DFT results

r²SCAN gives the ZrTaN(001) surface in P4/nmm, tetragonal a CO adsorption energy (r2SCAN) of -0.87 eV.